Computed values

Formula & Space group & System & Theory & E_RPBE(compound) − E_RPBE(competing-phase mixture) [meV atom⁻¹] \\
\hline
CaIr₂O₅ (calcium iridium oxide) & Pnnm & compare: mixture & RPBE against the same mixture relaxed again & 22 \\